First-principles data

We ran MACE-MPA-0 (machine-learned potential) on Ni2ZnPb4 (C2/m) and found that its unit cell volume is 321.0 Å³ and its number of atoms in the cell is 14.
When CeLaH4 (R-3m) is calculated with DFT-PBEsol, the unit cell volume (hexagonal axes, Z = 3) is 247.8 Å³.
When KFeUSe3 (Cmcm) is calculated with r2SCAN+rVV10, the unit cell volume (Z = 4) is 631.7 Å³.
When LuGe3O6H3 (R3m) is calculated with DFT-PBEsol, the unit cell volume (hexagonal axes, Z = 3) is 542.9 Å³.